r2SCAN run on Cu6TaNbTe8 (P-4m2) finished: work of adhesion to Ag(111) by r2SCAN = 0.60 J/m², energy of the interface with Ag(111) by r2SCAN = 0.71 J/m², wetting ratio with Ag(111) by r2SCAN = 0.33